Calculations on K2CeO3 (space group C2/m) with r2SCAN yield a distance between the nearest cerium and oxygen atoms of 2.28 Å and a distance between the nearest potassium and oxygen atoms of 2.61 Å.
With optB86b-vdW, we obtain for NiCo (space group Pm-3m, no. 221) a mean atomic volume of 11 Å^3/atom.
Calculations on the point defect Si_V in VAlO4 (space group I-4, no. 82) with HSE06 (remark: further charges may be stable) yield an acceptor ionization energy (1-/0) of 1.32 eV and an acceptor level (1-/0) below E_c of 3.70 eV.
Calculations on Fm-3m TiN(100) on F-43m CdS(100) with r²SCAN+rVV10 (remark: this method failed a lab check: work of separation) yield a work of separation per unit area of 0.857 J/m^2.
With MACE-MPA-0 (machine-learned potential), we obtain for the point defect Va_Fe[0] in RhFe4Cr (space group F-43m, no. 216) (24-atom supercell, elemental reference states) a defect formation enthalpy ΔH_f of 1.2 eV.
Calculations on Ga5PtLa2 (space group Cmcm, no. 63) with r2SCAN yield a formation enthalpy of -0.8 eV/atom.
Calculations on monoclinic NaN3 with r2SCAN yield an average QTAIM charge of Na of 0.89 e and an average QTAIM charge of N of -0.30 e.
With r²SCAN+U+rVV10 shifted to the HSE06 gap, we obtain for Cs2TlTiBr6 (space group P-1) a calculated energy difference ΔE (absorption onset minus band gap) of 0.30 eV, a direct optical absorption onset E_onset at 10 μm⁻¹ of 4.05 eV, an absorption coefficient at 589 nm from direct transitions of 0.00 per μm and an ideal solar conversion efficiency of a 0.5 micron thick PV cell without phonon-assisted absorption of 3.2 %.
Calculations on the (20-1) surface of (NO)(PF6) (space group P-1) with r²SCAN+rVV10 yield a valence band maximum below the vacuum level of 9.7 eV.
Calculations on BeZnO2 (space group Pna2_1, no. 33) (temperature: 300) with r2SCAN yield a r2SCAN-BTE phonon thermal conductivity at 300 K, maximised over all directions of 24.23 W/m·K, a Tr(κ_L)/3 of the isotopically pure material at 300 K (BTE, r2SCAN functional) of 24.14 W/m·K, a 4-phonon to total scattering rate ratio for heat-carrying modes (phonon BTE, r2SCAN, 300 K) of 4.0 %, a Λ at κ_cum/κ_L = 0.5 (r2SCAN phonon BTE, 300 K) of 193.9 nm, a κ_ph,a (300 K, r2SCAN BTE) of 20.71 W/m·K and a phonon thermal conductivity along b at 300 K from r²SCAN Boltzmann transport calculations of 24.00 W/m·K.
Calculations on InAgYLa (space group F-43m, no. 216) with r2SCAN yield a formation enthalpy of -0.5 eV/atom.
With PET-MAD-S 1.6 (machine-learned potential), we obtain for Al2Se5 (space group I4/m, no. 87) (-1% [100] uniaxial strain) an elastic strain energy of 0.428 meV atom⁻¹ and a tension-positive uniaxial stress of -0.531 GPa.
With r2SCAN, we obtain for La3Mg2In4 (space group C2/m) a La 5d projected DOS at the Fermi level (states/eV per La atom) of 0.94, a La 4f projected DOS at the Fermi level (states/eV per La atom) of 0.070, an In 5s projected DOS at the Fermi level (states/eV per In atom) of 0.011 and an In 5p projected DOS at the Fermi level (states/eV per In atom) of 0.37.
With r2SCAN, we obtain for CsCl-type RhLu a shear elastic modulus of 56.0 GPa, a tensile modulus of 148 GPa, a Poisson coefficient of 0.32, a calculated density of 12.5 g/cm3, a bulk modulus of elasticity of 135 GPa and an A^U of 0.02.
Calculations on Zn2MgCa5 (space group I4/mcm, no. 140) with r2SCAN yield a DOS(E_F) of 0.88 per eV per atom.
Calculations on IrRhY2 (space group Fm-3m, no. 225) with r2SCAN yield a second-order elastic constant C11 of 168 GPa, a second-order elastic constant C12 of 110 GPa and a second-order elastic constant C44 of 47.4 GPa.
With r²SCAN with the coupling to phonons, we obtain for Pd2ScSi (space group Cmcm, no. 63) a Sommerfeld constant γ from r2SCAN of 4.82 mJ/(mol K²).
With BEEF-vdW, we obtain for β-Ga2O3 (space group C2/m, no. 12) a formation enthalpy of -1.8 eV/atom. Measurements on Ga2O3 (C2/m) find a formation enthalpy of -1080 kJ/mol (298 K).
With r2SCAN, we obtain for WTa2Zr (space group P4/mmm, no. 123) a Zr 4d PDOS per atom integrated over occupied states of 3.2, a zirconium 4d band centre (filled states only, Fermi level at zero) of -1.48 eV, a Ta 5d PDOS per atom integrated over occupied states of 4.0, a tantalum 5d band centre (filled states only, Fermi level at zero) of -1.93 eV, a W 5d PDOS per atom integrated over occupied states of 5.0 and a tungsten 5d band centre (filled states only, Fermi level at zero) of -2.19 eV.
With r2SCAN, we obtain for GaZnSc3 (space group Cmcm, no. 63) (remark: metallic, and in good metals electrons carry most of the heat) a ratio of bulk modulus to shear modulus of 1.61, a longitudinal elastic wave velocity (v_l) of 5.56 km/s, a transverse elastic wave velocity v_t of 3.24 km/s, an average elastic wave velocity v_m of 3.60 km/s, a Debye temperature (Θ_D) of 395 K and a minimum lattice thermal conductivity of 0.91 W/m·K.
Calculations on SnPd4Mn (space group C2/m, no. 12) with r²SCAN + spin-orbit coupling yield a MAE per unit volume of 0.35 MJ/m³ and a magnetic anisotropy ΔE of 0.20 meV per magnetic atom.
With r2SCAN, we obtain for ZrNi6Zn5 (space group P2/m) an average QTAIM charge of Zr of 1.48 e, an average QTAIM charge of Ni of -0.38 e and an average QTAIM charge of Zn of 0.17 e.
Calculations on the silver (111)/RbLuSe2 (10-14) interface with r²SCAN+rVV10 yield a minimum interfacial distance of 2.81 Å and an interfacial dipole of 1.54 eV.
With r2SCAN, we obtain for the (001) surface of Ba4YCo3O12 (space group C2/m) (ending in 3 O over Ba) an E_vac − E_F of 4.6 eV.